First-principles data

With DFT (PBEsol), we obtain for Sc3SnN2 [P63/mmc] a resistivity at 300 K of a square wire 8 nm wide of 22.6 μΩ cm. Calculations on ordered Ta$_{1.5}$Nb$_{0.5}$W$_3$Ni [No. 71] with DFT (PBEsol) yield an elastic Debye temperature of 319.5 K. Calculations on Tl2CaHgF6 [P-1] with DFT (r2SCAN) yield a hole mass (at 2° from [01−1]) of 2.3 m_e, a hole mass (at 10° from [1−1−1]) of 3.2 m_e and a hole mass (at 11° from a) of 4.8 m_e. Calculations on ScGaO3 [R-3] with r2SCANh yield a calculated band gap of 5.90 eV. With hybrid DFT (HSE06), we obtain for PbHf$_3$O$_8$ [No. 47] a net moment of 0.00 μB per atom. Calculations on Mg2NiAuN [P4/mmm] with DFT (r2SCAN) yield a unscreened plasma energy of free electrons of 3.03 eV, a least unscreened plasma energy over polarisations of 2.73 eV, a lowest plasmon of 3.82 eV, a width of clear window above plasmon of 0.00 eV, a plasmonic quality −ε1/ε2 at 633 nm of 0.12 and a sunlight absorbed by an opaque piece of 40 %. Calculations on Zn$_7$S$_5$SeTe [No. 160] (+1.5% [0001] uniaxial strain) with AM05 yield a calculated smallest direct gap of 0.252 eV. With DFT (r2SCAN), we obtain for MgPdPtAl [No. 216] an absorption of a small sphere in water (400 to 700 nm) of 34 μm²/μm³ and an absorption of a small sphere in water (700 to 1350 nm) of 1.9 μm²/μm³. Calculations on the single-layer WSe$_2$–amorphous Al$_{0.8}$Sc$_{0.2}$O$_{1.5}$ interface with r2SCAN with hybrid band edges (remark: a learned potential made the glass; this method failed its lab check) yield an electron barrier of 1.637 eV and a hole barrier of 3.582 eV. With r2SCAN+rVV10, we obtain for ordered CdTe$_{0.75}$Se$_{0.25}$ [No. 215] a shear modulus of 13.6 GPa, a Young's modulus of 37.2 GPa, a Poisson ratio of 0.36, a density of 5.74 g/cm³, a hydrostatic bulk modulus of 45.1 GPa and a universal anisotropy index of 1.0. With DFT (r2SCAN), we obtain for NiS$_2$ [No. 58] a hole mass (along c) of 0.31 m_e, a hole mass (along a) of 0.50 m_e and a hole mass (along b) of 8.5 m_e. With DFT (r2SCAN), we obtain for huntite-type TmAl$_3$(BO$_3$)$_4$ a largest Pockels coefficient of 1.33 pm/V, a largest n3r of 7.44 pm/V and a largest n3r over the permittivity along the field of 0.77 pm/V. Calculations on Nd$_4$Si$_2$O$_7$Se$_3$ [No. 141] (temp. 600 K) with DFT (r2SCAN) yield a cubic forces at classical thermal displacements percent of harmonic of 20, a four phonon percent of heat carrying phonons scattering of 27 and a tunnelling percent of conductivity of 55. With DFT (r2SCAN), we obtain for ScIn(BO$_3$)$_2$ [No. 148] a rms displacement along one axis at 0 K (Sc) of 0.040 Å, a rms displacement along one axis at 0 K (In) of 0.033 Å, a rms displacement along one axis at 0 K (B) of 0.051 Å and a rms displacement along one axis at 0 K (O) of 0.054 Å. Calculations on YbZnPb [No. 186] with DFT (r2SCAN) (remark: metallic, and in good metals electrons carry most of the heat) yield a bulk over shear modulus of 1.54, a longitudinal sound speed of 3.07 km/s, a transverse sound speed of 1.81 km/s, a mean sound speed of 2.01 km/s, a Debye temperature of 207 K and a minimum lattice thermal conductivity of 0.45 W/(m K). With r2SCAN+U+rVV10, we obtain for Ag$_2$HgMnCl$_6$ [No. 146] an electron mass (in the ab plane) of 0.44 m_e and an electron mass (along c) of 0.77 m_e.